Simulation summary

* NbMo2RuN4 (P3m1): PET-MAD-S 1.6 (machine-learned potential) conventional cell volume 81.21 Å³, number of atoms in the cell 8